compound	symmetry	theory	volume [Å³ per atom]
Sc2InYN4	P4mm	DFT (PBEsol)	12.4